Calculated properties

1. TlAgUS<sub>3</sub> in Cmcm: r2SCAN+rVV10 N<sub>V</sub> (300 K) 7.2e+19 cm⁻³, splitting between the top valence band and the next same-spin band 0.00 eV, energy separation between the spin-up and spin-down valence-band maxima 0.88 eV
2. Ba<sub>8</sub>Au<sub>2</sub>Si in Cm: r2SCAN net magnetic moment μ 0.0 μB/atom
3. C<sub>18</sub>H<sub>12</sub>F<sub>3</sub>NO<sub>3</sub> in P-1: r2SCAN with spin–orbit coupling SOC-induced valence-band spin splitting 0.00 meV, α (VB spin splitting) 0.00 eV Å, conduction-electron spin splitting 0.00 meV, spin-splitting parameter α of the conduction band 0.00 eV Å
4. NiAuZn<sub>2</sub> in I4/mmm: r2SCAN average volume per atom 14 Å³ per atom
5. PtGeSe in Pca2<sub>1</sub>: r2SCAN softest optical mode frequency at q = 0 (negative if unstable) 100.9 cm⁻¹, average lattice thermal conductivity at 300 K 14.97 W m-1 K-1, isotropic average of the lattice thermal conductivity tensor at 300 K in the absence of isotopic disorder 15.45 W m-1 K-1
6. ZrSnTe<sub>4</sub> in P2/m: rVV10 softest optical mode frequency at q = 0 (negative if unstable) 29.23 cm⁻¹
7. Ag<sub>12</sub>Al<sub>5</sub>Zn in P-62m: r2SCAN DOS near E<sub>F</sub> (about ±0.4 eV) 0.200 states/eV per atom
8. barium plutonate in Pm-3m: r2SCAN+U largest spin magnetic moment in an atom-centered sphere 3.55 μ_B